First-principles data

[mBEEF] Ta2CrFe2Ru (#12) (remark: doubtful; another spin order may be lower): total spin moment = 2.23 μB per formula unit
[DFT (r2SCAN)] AlSi (#2): total spin moment = 0.00 μB per formula unit
[DFT (r2SCAN)] HfSb2 (I4/mcm): total spin moment = 0.00 μB per formula unit
[DFT (r2SCAN)] AlSb2Se2Cl4 (#2): total spin moment = 0.00 μB per formula unit
[r2SCAN+rVV10] PbHg6In8Te20 (#82): total spin moment = 0.00 μB per formula unit
[DFT (r2SCAN)] Fe14CoSi (#65): total spin moment = 38.16 μB per formula unit
[optB86b-vdW] CoPt (#166): total spin moment = 2.03 μB per formula unit
[r2SCAN+rVV10] Na2GeBr4 (Fmm2): total spin moment = 0.00 μB per formula unit
[r2SCAN+rVV10] LaBiRuO5 (C2/m): total spin moment = 0.00 μB per formula unit
[DFT (PBEsol)] CrCu8 (I4/mmm) (remark: another spin order may be lower): total spin moment = 4.00 μB per formula unit
[DFT (r2SCAN)] AgCd2InSe4 (#121): total spin moment = 0.00 μB per formula unit
[r2SCAN+U+rVV10] Bi17W3O34 (P1) (remark: the magnetic order is undecided): total spin moment = 1.00 μB per formula unit
[DFT (r2SCAN)] Sc2IrO6 (#150): total spin moment = 0.00 μB per formula unit
[r2SCAN+rVV10] rock-salt silver chloride (#225): total spin moment = 0.00 μB per formula unit
[DFT (r2SCAN)] Y4B3 (#25) (remark: the magnetic order is undecided): total spin moment = 1.63 μB per formula unit
[DFT (r2SCAN)] Ca2MnNi3As4 (P-4m2): total spin moment = 3.85 μB per formula unit
[r2SCAN+rVV10] CsTi24B24O8N8 (#187): total spin moment = 0.00 μB per formula unit
[hybrid DFT (HSE06)] Co3Si (#221): total spin moment = 5.12 μB per formula unit
[optB88-vdW] cerium nitride (#225): total spin moment = 0.4 μB per formula unit
[DFT (r2SCAN)] RbMoF4 (#36): total spin moment = 0.00 μB per formula unit
[rev-vdW-DF2] LiCdBO3 (P-1): total spin moment = 0.00 μB per formula unit
[DFT (r2SCAN)] FeGa2Te4 (#111) (remark: not the ground state): total spin moment = 4.00 μB per formula unit
[r2SCAN+rVV10] Li2InGa2Ge2As (P3m1): total spin moment = 0.00 μB per formula unit
[r2SCAN+U+rVV10] NiPd2F6 (P21/c): total spin moment = 0.00 μB per formula unit